Calculated properties

Ta2VO6 (space group P42/mnm) / HSE06 / calculated least direct gap 1.59 eV / calculated band gap with spin-orbit coupling 1.57 eV